Simulation summary

When NaAlO$_{2}$ (sodium aluminate) (P6$_{3}$/mmc) is calculated with DFT-r2SCAN, the unit-cell volume is 75.36 Å³ and the number of atoms in the cell is 8.
When CsLu6SbS11 (Pm) is calculated with r²SCAN+rVV10, the unit-cell volume (19 atoms) is 475.0 Å³.
We ran r²SCAN+rVV10 on K$_{2}$GaAlTe$_{4}$ (I$\bar{4}$) and found that its unit-cell volume is 561.8 Å³ and its number of formula units Z is 2.
We ran DFT-r2SCAN on LaGaSi (I41md) and found that its unit-cell volume (Z = 4) is 269.5 Å³.
When columbite-type nickel metavanadate is calculated with r²SCAN+U, the unit-cell volume (36 atoms) is 354.2 Å³ and the volume per atom is 9.840 Å³.
We ran PBE+U on Li$_{2}$V$_{3}$InO$_{8}$ (C2/m) and found that its unit-cell volume is 323.4 Å³ and its number of formula units Z is 2.
When FrSnAs (P63mc) is calculated with DFT-r2SCAN, the unit-cell volume is 224.1 Å³ and the number of formula units Z is 2.
When PdAuZn$_{10}$ (C2/m) is calculated with DFT (LDA), the unit-cell volume (24 atoms) is 317.7 Å³.
We ran DFT-r2SCAN on SrSc$_{2}$Mg$_{9}$ (R$\bar{3}$m) and found that its unit-cell volume (hexagonal axes) is 914.8 Å³, its number of atoms in the cell is 36 and its volume per atom is 25.41 Å³.
When TlBiTe2 (R-3m) is calculated with DFT-HSE06, the unit-cell volume (hexagonal axes) is 426.4 Å³ and the number of formula units Z is 3.
We ran r²SCAN+U on Sr$_{2}$Co$_{2}$O$_{5}$ (P4/mbm) and found that its unit-cell volume (Z = 2) is 233.3 Å³ and its volume per atom is 12.96 Å³.
When CmCo$_{2}$ (Fd$\bar{3}$m) is calculated with DFT-r2SCAN (remark: not the ground state), the unit-cell volume (24 atoms) is 367.1 Å³.